First-principles data

When a (10-10) slab of BaCu4As2 (space group R-3m) (3.6 Å film) is calculated with HSE06, the work function is 3.48 eV.

We ran r²SCAN + SOC on RhPd2Pt8 (space group C2/m) and found that its magnetic anisotropy constant is 1.36 MJ/m³, its magnetic anisotropy energy is 1.4 meV per magnetic atom, its magnetic anisotropy field is 11 T, its magnetic hardness parameter is 4.07, its bound on the energy product is 21 kJ/m³ and its spin magnetisation is 0.32 T.

When Pb2As3O6Cl (space group Pnma) is calculated with r²SCAN + SOC, the valence spin splitting is 0.00 meV, the valence spin splitting coefficient α is 0.00 eV Å, the conduction spin splitting is 0.00 meV and the conduction spin splitting coefficient α is 0.00 eV Å.

We ran r2SCAN on a (100) slab of Ti6IrGa (space group Pm-3) and found that its surface energy is 2.03 J/m2.

When the (110) surface of rutile MoO2 (space group P42/mnm) (9.8 Å film) is calculated with HSE06, the net magnetic moment is 0.67 μB/atom.

When LaZrBi3 (space group Pbcm) is calculated with r²SCAN+rVV10, the mean Bader charge (La) is 1.47 e, the mean Bader charge (Zr) is 1.25 e and the mean Bader charge (Bi) is -0.91 e.

When Ba2ZnGaN (space group P21/m) is calculated with r²SCAN+rVV10, the quadrupole coupling size (Ga) is 40.9 MHz, the highest NQR line (Ga) is 20.7 MHz, the field gradient Vzz (N) is 1.53 ×10²¹ V/m², the field gradient's asymmetry (N) is 0.28, the quadrupole coupling size (N) is 0.754 MHz and the highest NQR line (N) is 0.618 MHz.

We ran AMSET without the carriers' screening of phonons (r²SCAN's bands fitted to HSE06's, with spin-orbit coupling) on Cu2BeSiSe4 (space group I-42m) and found that its mobility of holes at 600 K by AMSET is 45 cm²/(V s), its peak power factor with holes at 600 K by AMSET is 17.7 μW/(cm K²), its Seebeck coefficient with 10¹⁹ holes per cm³ at 600 K by AMSET is 384 μV/K, its peak figure of merit with holes at 600 K for an assumed lattice is 0.66, its mobility of holes at 600 K by AMSET along the second-best axis is 44 cm²/(V s) and its rate at which polar phonons scatter holes in the pure crystal at 600 K is 54.5 per ps.

We ran r2SCAN on Sr2CaAu6 (space group P6/mmm) and found that its absorption of a small sphere in water (400 to 700 nm) is 23 μm²/μm³ and its absorption of a small sphere in water (700 to 1350 nm) is 14 μm²/μm³.

When MgHg2Zn2Te5 (space group I-4m2) is calculated with HSE06, the lowest optical phonon at the zone centre (negative if imaginary) is 22.47 cm⁻¹.

When InTeO3H (space group P-1) is calculated with optB86b-vdW, the mean electron effective mass is 0.50 m_e.

We ran r2SCAN on Mn7AuN2 (space group P4/mmm) and found that its interband ε2 (3 eV) is 14 and its interband ε2 (5 eV) is 8.5.

We ran HSE06 on the ZnSnP2(100)/GaP(100) interface, coincidence cell 2 (remark: not checked against measurements) and found that its valence offset (film less substrate) is 0.15 eV and its conduction offset (film less substrate) is -0.35 eV.

When Cl(O) in Sn2(SO4)3 (space group P-1) (site 2i at 0.32 0.39 0.86) is calculated with r²SCAN+rVV10 with HSE06 band edges, the zero phonon line (electron capture at charge 0) is 2.50 eV, the relaxation energy (electron capture at charge 0) is 1.49 eV, the mean phonon energy (electron capture at charge 0) is 56 meV, the classical barrier to nonradiative capture (electron capture at charge 0) is 0.17 eV, the emission peak if radiative (electron capture at charge 0) is 1.00 eV and the emission width at 300 K (electron capture at charge 0) is 0.76 eV.

When a (110) slab of Ti4N5 (space group I4/m) (terminated by a half-occupied layer of N over Ti and N) is calculated with r2SCAN, the outer atoms move out from slab middle (N) is -0.05 Å.

We ran rev-vdW-DF2 on WMo3Se8 (space group P-6m2) (-1% biaxial strain in the (0001) plane) and found that its volume is 20.2 Å³/atom.

We ran r2SCAN on LaAgCdAs2 (space group P3m1) and found that its calculated band gap is 0.84 eV.

We ran r2SCAN on CaY2IrO6 (space group P21/c) and found that its energy above hull is 95 meV/atom, its cohesive energy is 6.24 eV/atom, its density is 6.66 g/cm³, its formation energy with spin-orbit coupling is -2.809 eV/atom and its cohesive energy with spin-orbit coupling is 6.18 eV/atom.

When a (10-12) slab of BaCuP (space group P63/mmc) (terminated by CuP over 2 Ba) is calculated with r2SCAN, the work function is 2.57 eV.

We ran HSE06 on ScGaAl2N4 (space group Pmm2) (-1% biaxial strain in the (001) plane) and found that its calculated smallest direct gap is 3.798 eV.

We ran r2SCAN on SmCoH6 (space group R-3m) and found that its electron density of states mass is 2.2 m_e, its effective density of conduction states at 300 K is 8.4e+19 per cm³, its distance to the next conduction band is 2.61 eV, its hole mass is 5.0 m_e, its hole density of states mass is 11 m_e and its effective density of valence states at 300 K is 9.5e+20 per cm³.

We ran PBEsol on the (010) surface of HfNbCoSi2 (space group C2/m) (5.7 Å film) and found that its work function is 4.40 eV.

We ran r2SCAN on LiBiP2O7 (space group P21) and found that its nearest neighbours (P–O) is 1.51 Å, its nearest neighbours (Li–O) is 1.91 Å and its nearest neighbours (Bi–O) is 2.25 Å.

When Rh2VAl (space group Fm-3m) is calculated with PBEsol, the net magnetic moment is 0.40 μB/atom.

When CuNiPt2O6 (space group Cmmm) is calculated with r²SCAN+U, the mean electron effective mass is 3.80 m_e.

We ran r2SCAN on Ba3Lu4O9 (space group R32) (+5.4% shear strain between [11-20] and [1-100]) and found that its mean distance to the nearest neighbour is 2.262 Å, its shortest distance from O to its first shell of neighbours is 2.128 Å and its longest distance from O to its first shell of neighbours is 2.386 Å.

We ran r2SCAN on Ga(Al) (site 1 of 3) in Sr2MgIn3Al4 (space group P-4m2) (1 in 16) and found that its lattice constant a is 4.605 Å, its lattice constant c is 11.83 Å, its mean distance from the doped site to its 4 nearest neighbours is 2.795 Å and its change in volume per atom is 0.101 %.

We ran r2SCAN on FeSbTe (space group P21/c) and found that its density is 7.91 g/cm³, its energy above competing phases is 82 meV/atom, its cohesive energy is 3.17 eV/atom and its states at Fermi level is 0.13 per eV per atom. Experimentally, it has a density of 7.97 g/cm³ (arsenopyrite type, 298 K, X-ray density).

We ran r2SCAN on SrAu6In4 (space group P-6) and found that its elastic constant (C11) is 85.0 GPa, its elastic constant (C12) is 57.3 GPa, its elastic constant (C13) is 74.3 GPa, its elastic constant (C33) is 118 GPa and its elastic constant (C44) is 23.9 GPa.

When LaRhPb3 (space group I4mm) is calculated with PET-OMAD-S (machine-learned potential), the elastic constant C11 is 87.56 GPa, the elastic constant C12 is 49.18 GPa, the elastic constant C13 is 54.01 GPa, the elastic constant C33 is 81.22 GPa and the elastic constant C44 is -17.12 GPa.

We ran r²SCAN+U on Ba3CaLa2Cu6O13 (space group Cm) and found that its electrons per atom (filled shells, Ba 5p) is 5.9, its band centre from the valence band top (filled shells, Ba 5p) is -11.31 eV, its electrons per atom (filled shells, La 5d) is 1.2, its band centre from the valence band top (filled shells, La 5d) is -3.09 eV, its electrons per atom (filled shells, La 4f) is 0.2 and its band centre from the valence band top (filled shells, La 4f) is -1.97 eV.

When BiCu2O4 (space group I41/a) is calculated with r2SCAN (remark: With all its spins parallel, the crystal lies 47 meV per spin above this order in r2SCAN, which is far more than in the model. So its spins don't follow the model, and none of these values can be relied on), the Neel temperature is 36 K, the mean field temperature is 62 K, the Curie Weiss temperature is -62 K, the magnon bandwidth is 57 meV, the fastest magnon speed is 21 km/s and the slowest magnon speed is 7.1 km/s.